r2SCAN predicts that CmTiO4 (P2/c) has a formation energy per atom including spin-orbit coupling of -3.145 eV/atom and a DOS(E_F) (with SOC) of 0.38 per eV per atom.